[r²SCAN] KSb(AsO4)2 (space group P-3): formation energy = -1.5 eV per atom
[LDA] AlGaSb2 (space group R-3m): formation energy = 0.0 eV per atom
[HSE06] SD-Li2PO2N: formation energy = -2.0 eV per atom
[r²SCAN] In2PdMg2 (space group P4/mmm): formation energy = -0.4 eV per atom
[PET-MAD-S 1.6 (machine-learned potential)] AgGaSn (space group R3m): formation energy = 0.2 eV per atom
[rev-vdW-DF2] TlSnF3 (space group R3c): formation energy = -2.2 eV per atom
[r2SCAN+U] MoLi2NaF6 (space group R3): formation energy = -3.0 eV per atom
[PBE] ZrBaN2 (space group P4/nmm): formation energy = -1.3 eV per atom
[r2SCAN+U] CsFeTiO4 (space group Ima2): formation energy = -2.4 eV per atom
[r2SCAN+D4] Au3TeI (space group R3m): formation energy = 0.1 eV per atom
[r2SCAN+rVV10] VAgRb2Se4 (space group Fddd), spin polarization neglected: formation energy = -1.0 eV per atom
[r²SCAN] CuCdO2 (space group Pmma): formation energy = -1.0 eV per atom